optB86b-vdW gives Bi4Te3Se3 [Cm] a mean atomic volume of 31.8 Å^3/atom.

PET-OMat-S (machine-learned potential) gives GaBAs2 [R3m] ((10-10) plane strained biaxially by +0.5%) a mean atomic volume of 18.8 Å^3/atom.

PET-MAD-S 1.6 (machine-learned potential) predicts that B2 PdAl ((001) plane strained biaxially by +1.2%) has a mean atomic volume of 14.3 Å^3/atom.

GGA-PBEsol gives In5GaN6 [P31m] a mean atomic volume of 14.7 Å^3/atom.